Within r2SCAN, Pd₆GaBi (space group P4/mmm, no. 123) is found to have a colour CIELAB (L*) of 86, a colour CIELAB (a*) of 0.00, a colour CIELAB (b*) of 1 and a colour CIELAB (C*) of 1.

MoMnRh₂ (space group I4/mmm, no. 139) was studied in r2SCAN, where its colour CIELAB (L*) equals 83, its colour CIELAB (a*) equals 1, its colour CIELAB (b*) equals -1 and its colour CIELAB (C*) equals 1.

Within r²SCAN+rVV10, CaPdBi (space group F-43m, no. 216) is found to have a colour CIELAB (L*) of 55, a colour CIELAB (a*) of -10, a colour CIELAB (b*) of -21 and a colour CIELAB (C*) of 24.

Within r2SCAN, MgHfP₂ (space group R-3m, no. 166) is found to have a colour CIELAB (L*) of 76, a colour CIELAB (a*) of 0.00, a colour CIELAB (b*) of 20 and a colour CIELAB (C*) of 20.

Ta₃CuAl₂C (space group Fd-3m, no. 227) was studied in r2SCAN, where its colour CIELAB (L*) equals 76, its colour CIELAB (a*) equals -4, its colour CIELAB (b*) equals 7 and its colour CIELAB (C*) equals 8.

SrLaAg₄ (space group Immm, no. 71) was studied in r2SCAN, where its colour CIELAB (L*) equals 83, its colour CIELAB (a*) equals -2, its colour CIELAB (b*) equals 13 and its colour CIELAB (C*) equals 13.

Within r2SCAN, Pd₅Sn₇ (space group I4mm, no. 107) is found to have a colour CIELAB (L*) of 84, a colour CIELAB (a*) of 0.00, a colour CIELAB (b*) of 3 and a colour CIELAB (C*) of 3.

YRu₂Ga₂ (space group I4/mmm, no. 139) was studied in r2SCAN, where its colour CIELAB (L*) equals 81, its colour CIELAB (a*) equals -1, its colour CIELAB (b*) equals 2 and its colour CIELAB (C*) equals 2.

Within r2SCAN, Pd₈SnSi₂ (space group C2/m, no. 12) is found to have a colour CIELAB (L*) of 79, a colour CIELAB (a*) of -1, a colour CIELAB (b*) of 4 and a colour CIELAB (C*) of 4.

Within r2SCAN, Sc₄MgPt₅ (space group P4/mmm, no. 123) is found to have a colour CIELAB (L*) of 82, a colour CIELAB (a*) of -2, a colour CIELAB (b*) of 27 and a colour CIELAB (C*) of 27.

Sr₄Zn₂Ga (space group R-3m, no. 166) was studied in r2SCAN, where its colour CIELAB (L*) equals 83, its colour CIELAB (a*) equals -1, its colour CIELAB (b*) equals 3 and its colour CIELAB (C*) equals 3.

Within r2SCAN, ScMgIn (space group P3m1, no. 156) is found to have a colour CIELAB (L*) of 79, a colour CIELAB (a*) of -2, a colour CIELAB (b*) of 1 and a colour CIELAB (C*) of 2.

CrCoIr2 (space group Cmcm) was studied in r2SCAN, where its colour CIELAB (L*) equals 85, its colour CIELAB (a*) equals 0.00, its colour CIELAB (b*) equals 1 and its colour CIELAB (C*) equals 1.

Ti₃VGe₂C₂ (space group P3m1, no. 156) was studied in r2SCAN, where its colour CIELAB (L*) equals 75, its colour CIELAB (a*) equals -1, its colour CIELAB (b*) equals 1 and its colour CIELAB (C*) equals 1.

Within r2SCAN, Ti₄PTe₅ (space group C2/m, no. 12) is found to have a colour CIELAB (L*) of 68, a colour CIELAB (a*) of 5, a colour CIELAB (b*) of -2 and a colour CIELAB (C*) of 6.

Within r2SCAN, HfZr₂Ga (space group P4/mmm, no. 123) is found to have a colour CIELAB (L*) of 80, a colour CIELAB (a*) of 0.00, a colour CIELAB (b*) of 1 and a colour CIELAB (C*) of 1.

Within r2SCAN, KLi₂Ga₂Ge₂ (space group R-3m, no. 166) is found to have a colour CIELAB (L*) of 72, a colour CIELAB (a*) of 0.00, a colour CIELAB (b*) of 0.00 and a colour CIELAB (C*) of 0.00.

Within r2SCAN, BaAuGa2Ge (space group I4mm) is found to have a colour CIELAB (L*) of 80, a colour CIELAB (a*) of 1, a colour CIELAB (b*) of 3 and a colour CIELAB (C*) of 3.

Sc₅SiS₄ (space group I4/m, no. 87) was studied in r2SCAN, where its colour CIELAB (L*) equals 63, its colour CIELAB (a*) equals -6, its colour CIELAB (b*) equals -3 and its colour CIELAB (C*) equals 7.

SrRuPdGe2 (space group I-4m2) was studied in r2SCAN, where its colour CIELAB (L*) equals 73, its colour CIELAB (a*) equals 1, its colour CIELAB (b*) equals -2 and its colour CIELAB (C*) equals 2.

Within r2SCAN, Mn2Rh4GaGe (space group R-3m) is found to have a colour CIELAB (L*) of 75, a colour CIELAB (a*) of 0.00, a colour CIELAB (b*) of 4 and a colour CIELAB (C*) of 4.

WIr2Zn2 (space group Cmmm) was studied in r2SCAN, where its colour CIELAB (L*) equals 80, its colour CIELAB (a*) equals 1, its colour CIELAB (b*) equals -2 and its colour CIELAB (C*) equals 2.

Pd₃Hg (space group I4/mmm, no. 139) was studied in r2SCAN, where its colour CIELAB (L*) equals 81, its colour CIELAB (a*) equals 2, its colour CIELAB (b*) equals 6 and its colour CIELAB (C*) equals 6.

Within r2SCAN, Sc₄MgGa₅ (space group P4/mmm, no. 123) is found to have a colour CIELAB (L*) of 81, a colour CIELAB (a*) of 2, a colour CIELAB (b*) of 1 and a colour CIELAB (C*) of 2.

Within r2SCAN, Au₃Ge₂Sb₂ (space group P-1, no. 2) is found to have a colour CIELAB (L*) of 92, a colour CIELAB (a*) of 0.00, a colour CIELAB (b*) of 0.00 and a colour CIELAB (C*) of 1.

Within r2SCAN, Ag₃Sc₃AlSe₈ (space group R-3m, no. 166) is found to have a colour CIELAB (L*) of 60, a colour CIELAB (a*) of -4, a colour CIELAB (b*) of 0.00 and a colour CIELAB (C*) of 4.

TaMnFeCo (space group F-43m, no. 216) was studied in r2SCAN, where its colour CIELAB (L*) equals 79, its colour CIELAB (a*) equals -2, its colour CIELAB (b*) equals 0.00 and its colour CIELAB (C*) equals 2.

Sr₂Ni₅Zn₅ (space group Pmmm, no. 47) was studied in r2SCAN, where its colour CIELAB (L*) equals 80, its colour CIELAB (a*) equals 3, its colour CIELAB (b*) equals 8 and its colour CIELAB (C*) equals 8.

Within r2SCAN, CaFeRuSi₂ (space group I-4m2, no. 119) is found to have a colour CIELAB (L*) of 75, a colour CIELAB (a*) of 0.00, a colour CIELAB (b*) of 2 and a colour CIELAB (C*) of 2.

Within r2SCAN, Sc₂AgAl₂ (space group P4/mbm, no. 127) is found to have a colour CIELAB (L*) of 77, a colour CIELAB (a*) of -4, a colour CIELAB (b*) of 0.00 and a colour CIELAB (C*) of 4.

Within r²SCAN+rVV10, Ac₄ThP₅ (space group I4/m, no. 87) is found to have a colour CIELAB (L*) of 63, a colour CIELAB (a*) of -1, a colour CIELAB (b*) of 4 and a colour CIELAB (C*) of 4.

RhAg3Zn4 (space group P4/mmm) was studied in r2SCAN, where its colour CIELAB (L*) equals 86, its colour CIELAB (a*) equals 1, its colour CIELAB (b*) equals 14 and its colour CIELAB (C*) equals 14.